La3Ni8In in R3m, rhombohedral
functional: DFT-r2SCAN
states at the Fermi level: 0.59 per eV per atom

Sc4Ir2Au in R-3m, rhombohedral
functional: DFT-r2SCAN
states at the Fermi level per eV per atom of its element (Sc 3d): 0.42
states at the Fermi level per eV per atom of its element (Ir 5d): 0.12
states at the Fermi level per eV per atom of its element (Au 5d): 0.046

Hg2Mo2O7 in P-1, triclinic, 600 K
functional: DFT-r2SCAN
median speed (heat carriers along the best direction): 1.9 km/s
median lifetime (heat carriers along the best direction): 2.6 ps

YPt3O6 in Cmmm, orthorhombic
functional: DFT-r2SCAN
resistivity times mean free path along worst axis: 119 ×10⁻¹⁶ Ω m²
spin polarisation of current: 34 %

MnF2 in Pa-3, cubic, 300 K
functional: r2SCAN+U
lattice thermal conductivity: 3.5 W/(m K)
isotopically pure lattice thermal conductivity: 3.5 W/(m K)
lattice thermal conductivity in 100 nm grains: 3.1 W/(m K)
lattice thermal diffusivity: 1.2 mm²/s
isochoric heat capacity: 3.04 MJ/(m³ K)
heat capacity weighted anharmonic linewidth percent of frequency: 4.8
experiment: MnF2 (P42/mnm): thermal conductivity = 7.7 W/(m K) (single crystal, along a, 300 K)

trigonal LiNbO3, Ta_Li
functional: DD-RSH-CAM
emission width at 300 K (hole capture at charge +3): 0.69 eV

Ti5Al2CN2 in R-3m
functional: DFT-r2SCAN
energy of formation: -1.22 eV/atom

Sc2MgCo9 in R-3m, rhombohedral
functional: DFT-r2SCAN
resistivity times mean free path along worst axis: 18.2 ×10⁻¹⁶ Ω m²
spin polarisation of current: 64 %

Ti3VB6 in Amm2, spin-orbit: if heavy
functional: DFT-r2SCAN
resistivity at 300 K of a square wire 8 nm wide in r2SCAN, with any correction for spin-orbit coupling: 22.1 μΩ cm

Y4NpN5 in I4/m, tetragonal
functional: DFT-r2SCAN
sizes of spin moments (with spin-orbit coupling, Np): 2.49 μB

MnFeSi2 in Fm-3m, cubic
functional: DFT-r2SCAN
elastic constant (C11): 441 GPa
elastic constant (C12): 172 GPa
elastic constant (C44): 135 GPa

TiRh4Zn2Al in P4/mmm, tetragonal, Ta_Ti, 1/4 substitution
functional: DFT-r2SCAN
lattice constant a: 4.237 Å
lattice constant c: 6.058 Å
mean distance from the doped site to its 8 nearest neighbours: 2.627 Å
change in volume per atom: 0.680 %